Simulation summary

Co<sub>2</sub>AlSi<sub>2</sub> (P3m1, #156), (10-10) surface plane, ISPIN = 1
functional: DFT-r2SCAN
surface energy: 2.09 J m-2

CuAuF<sub>4</sub> (P-1, #2), (100) surface plane, terminated by half a layer of Cu over F
functional: DFT-r2SCAN
surface energy: 0.20 J m-2

Ta<sub>4</sub>Mo (R-3m, #166), (0001) surface plane, film thickness 4.7 Å
functional: DFT-PBEsol
surface energy: 3.39 J m-2

ordered PbTe<sub>0.5</sub>Se<sub>0.5</sub> (R-3m, #166), (10-14) surface plane
functional: r2SCAN+rVV10
surface energy: 0.36 J m-2

Na<sub>4</sub>VO<sub>4</sub> (P-1, #2), (101) surface plane
functional: DFT-r2SCAN
surface energy: 0.55 J m-2

Ti<sub>3</sub>Au<sub>2</sub>C<sub>2</sub> (R-3m, #166), (0001) surface plane
functional: DFT-r2SCAN
surface energy: 0.82 J m-2

bcc Fe (Im-3m, #229), (110) surface plane, film thickness 9.9 Å
functional: PET-OMat-S (machine-learned potential)
surface energy: 2.58 J m-2
experiment: Fe (Im-3m): mean surface energy = 1.95 J/m²

wurtzite-derived CdGeN<sub>2</sub>, (110) surface plane
functional: r2SCAN+rVV10
remark: may be polar
surface energy: 1.89 J m-2

ordered CdTe<sub>0.2</sub>S<sub>0.8</sub> (I-4m2, #119), (101) surface plane
functional: r2SCAN+rVV10
remark: may be polar
surface energy: 0.57 J m-2

Ag2ZnSiSe4 (I-4), (121) surface
functional: DFT-r2SCAN
surface energy: 0.40 J m-2

Ba<sub>3</sub>Zn<sub>2</sub>P<sub>4</sub> (C2/m, #12), (11-1) surface plane
functional: DFT-r2SCAN
surface energy: 0.61 J m-2

Zn2TeSe (I-42d), (001) surface, ending in half a plane of Zn over TeSe
functional: r2SCAN+rVV10
surface energy: 0.62 J m-2

HgAs<sub>2</sub> (P4<sub>1</sub>2<sub>1</sub>2, #92), (112) surface plane
functional: DFT-r2SCAN
surface energy: 0.36 J m-2

MnCo<sub>5</sub>Ga<sub>4</sub> (R-3m, #166), (10-11) surface plane
functional: DFT-r2SCAN
surface energy: 2.06 J m-2

Ni<sub>2</sub>Fe<sub>2</sub>O<sub>5</sub> (C2/m, #12), (100) surface plane
functional: r2SCAN+U
surface energy: 0.86 J m-2

RuBe<sub>8</sub>Ge<sub>7</sub>P<sub>16</sub> (P-4, #81), (100) surface plane
functional: DFT-r2SCAN
surface energy: 1.13 J m-2

Cu<sub>2</sub>AgSn (P6<sub>3</sub>/mmc, #194), (11-21) surface plane
functional: DFT-r2SCAN
surface energy: 0.98 J m-2

Ca<sub>4</sub>GaNbO<sub>8</sub> (P2<sub>1</sub>/c, #14), (10-1) surface plane, terminated by Ca over O
functional: DFT-r2SCAN
surface energy: 0.96 J m-2

Th2ReAl3 (P63/mmc), (11-20) surface
functional: r2SCAN+rVV10
surface energy: 1.73 J m-2

Sc2TiN3 (P-3m1), (01-12) surface
functional: DFT-r2SCAN
surface energy: 1.39 J m-2

Ba<sub>2</sub>Ti<sub>3</sub>O<sub>8</sub> (C2/m, #12), (31-1) surface plane, terminated by O over O and Ti
functional: DFT-r2SCAN
surface energy: 0.36 J m-2

rhombohedral NaPS₂Sc₂(0001) (R3̄m, #166)
functional: r2SCAN+rVV10
surface energy: 0.83 J m-2

Sc<sub>3</sub>BO<sub>6</sub> (Pnma, #62), (021) surface plane
functional: DFT-r2SCAN
surface energy: 1.37 J m-2

Ca<sub>4</sub>CdS<sub>5</sub> (R3m, #160), (11-23) surface plane
functional: DFT-r2SCAN
surface energy: 0.60 J m-2

MgLaNiAl (Cmc21), (110) surface, 11.9 Å film
functional: r2SCAN-L
remark: doubtful: it includes the strain energy of another functional's geometry
surface energy: 1.22 J m-2

CsInBr<sub>3</sub> (Fm-3m, #225), (110) surface plane, film thickness 8.0 Å
functional: DFT-HSE06
surface energy: 0.08 J m-2

Hf<sub>2</sub>AlN MAX phase (P6<sub>3</sub>/mmc, #194), (11-20) surface plane, film thickness 7.9 Å
functional: DFT-HSE06
remark: doubtful: it includes the strain energy of another functional's geometry
surface energy: 2.17 J m-2

La<sub>3</sub>SnO<sub>3</sub> (C2/m, #12), (010) surface plane, terminated by La<sub>3</sub>SnO<sub>3</sub> over La<sub>3</sub>SnO<sub>3</sub>
functional: DFT-r2SCAN
surface energy: 0.87 J m-2

NdScTe<sub>2</sub> (R-3m, #166), (10-14) surface plane
functional: DFT-r2SCAN
surface energy: 0.33 J m-2

FeRh4Si2 (Pnma), (103) surface
functional: DFT-r2SCAN
surface energy: 2.15 J m-2

spinel ZnSc<sub>2</sub>S<sub>4</sub>, (311) surface plane
functional: DFT-r2SCAN
surface energy: 0.76 J m-2

Ta<sub>4</sub>SnC<sub>2</sub>P (P-6m2, #187), (11-20) surface plane, film thickness 4.9 Å
functional: WC
remark: doubtful: it includes the strain energy of another functional's geometry
surface energy: 2.58 J m-2